When Mg₁₃Ni₂Sn₂ [Immm] is calculated with r²SCAN, the volume of the unit cell (Z = 2) is 711.6 Å³.

We ran r²SCAN on YRhIn [Pnma] and found that its volume of the unit cell (Z = 4) is 253.4 Å³.

We ran HSE on HfPdAgZn [F-43m] and found that its volume of the unit cell is 270.4 Å³, its number of formula units Z is 4 and its volume per atom is 16.90 Å³.

When Hf₂Pd₉Al [P4/mmm] is calculated with r²SCAN, the volume of the unit cell is 184.4 Å³, the number of formula units Z is 1 and the volume per atom is 15.37 Å³.

We ran r2SCAN-L on orthorhombic K₃SbS₄ and found that its volume of the unit cell (32 atoms) is 924.8 Å³ and its volume per atom is 28.90 Å³.

We ran r2SCAN+rVV10 on Ni [Fm3̄m] and found that its volume of the unit cell (4 atoms) is 41.71 Å³.

We ran HSE on Al₃P₃N₈ [P4₃32] and found that its volume of the unit cell (56 atoms) is 473.8 Å³.

We ran rev-vdW-DF2 on cotunnite-type SnCl2 [Pnma] and found that its volume of the unit cell (12 atoms) is 313.2 Å³.

We ran SevenNet-0 (machine-learned potential) on CdCePd [P-62m] and found that its volume of the unit cell is 208.0 Å³, its number of atoms in the cell is 9 and its volume per atom is 23.12 Å³.

When YbIn2Te4 [Cccm] is calculated with r2SCAN+rVV10, the volume of the unit cell is 929.3 Å³ and the number of formula units Z is 4.

When A15 Nb₃Ga is calculated with GGA-PBE, the volume of the unit cell is 139.1 Å³ and the number of atoms in the cell is 8.

When MoCo₅ [Cmmm] is calculated with SevenNet-l3i5 (machine-learned potential), the volume of the unit cell is 136.6 Å³, the number of formula units Z is 2 and the volume per atom is 11.39 Å³.

We ran r²SCAN on CuAu-ordered Ga₀.₅Al₀.₅As and found that its volume of the unit cell is 91.28 Å³ and its number of atoms in the cell is 4.

When ordered Hg₀.₆Zn₀.₄S [Cm] is calculated with r²SCAN, the volume of the unit cell is 464.5 Å³ and the number of atoms in the cell is 20.

When CsK₃Ac₄Cl₁₆ [R3̄m] is calculated with HSE, the volume of the unit cell (hexagonal axes) is 2338 Å³ and the number of atoms in the cell is 72.

When Fe₂As [P4/nmm] is calculated with PET-OMat-S (machine-learned potential), the volume of the unit cell (Z = 2) is 80.21 Å³.

We ran r²SCAN on Cr₃VO₈ [Immm] and found that its volume of the unit cell is 229.0 Å³, its number of atoms in the cell is 24 and its volume per atom is 9.540 Å³.

When Y3ReO8 [Cmcm] is calculated with GGA-PBE, the volume of the unit cell (Z = 4) is 603.6 Å³ and the volume per atom is 12.57 Å³.

We ran DFT-LDA on Hg3Sn2Se2Te3 [C2/m] and found that its volume of the unit cell is 528.4 Å³ and its number of atoms in the cell is 20.

We ran PET-OMat-S (machine-learned potential) on Ga₃AlP₄ [Pmm2] and found that its volume of the unit cell is 167.0 Å³ and its number of formula units Z is 1.

When In₂AlP₃ [P3m1] is calculated with r2SCANh, the volume of the unit cell is 142.7 Å³ and the number of atoms in the cell is 6.

When Au3SbSeTe3 [R3m] is calculated with MACE-MPA-0 (machine-learned potential), the volume of the unit cell (hexagonal axes) is 654.5 Å³, the number of atoms in the cell is 24 and the volume per atom is 27.27 Å³.

When PtAgCuAl [Pmmm] is calculated with EAM (force field) (remark: doubtful: it relaxed to a cell whose proportions differ from the given one's by over 8%), the volume of the unit cell (Z = 1) is 58.49 Å³.

We ran SevenNet-0 (machine-learned potential) on CsKH6HfO6 [R3] and found that its volume of the unit cell (hexagonal axes) is 549.7 Å³, its number of atoms in the cell is 45 and its volume per atom is 12.22 Å³.